With r²SCAN + SOC, we obtain for Ga3MnY2 in P6_3/mmc, hexagonal a μ_orb of Y (spins ∥ c) of -0.002 μB and an orbital moment of Y for a-axis magnetisation of -0.001 μB.